| Compound | Case | Theory | Remark | Result |
|---|---|---|---|---|
| a-Si33.33O66.67 | F_{O} defect | DFT-HSE06 | this method missed its lab check; a learned potential made the glass; HSE06 spreads holes too much in silica; only 3 of 6 sites gave a value | σ of the vertical level E − E_V over sites, q = +1 → 0 0.06 eV |
| a-Y40O60 | Si_{O} defect | DFT-HSE06 | this method missed its lab check; a learned potential made the glass; often inside a band | σ of the vertical level E − E_V over sites, q = 0 → -1 0.22 eV |